[hybrid DFT (HSE06)] Sr3Bi4O9 [Cc]: unit-cell volume (Z = 4) = 1068 Å³